DFT results

| Crystal | Symmetry | Case | Theory | Drude plasma frequency [eV] |
|---|---|---|---|---|
| LiSrPo3 | C2221 | - | r²SCAN+rVV10, from the optical spectrum | 4.92 |
| Mg$_{2}$Ba | P6$_{3}$/mmc, hexagonal | - | r²SCAN, from the optical spectrum | 2.92 |
| SrPb | Pm-3m | wavelength: 633, thickness: 10 | r²SCAN, from the optical spectrum | 6.59 |
| NbSe$_{4}$ | C2/c, monoclinic | - | r²SCAN, from the optical spectrum | 2.21 |
| In$_{3}$Pd$_{4}$Y | Im$\bar{3}$m, cubic | - | r²SCAN, from the optical spectrum | 6.55 |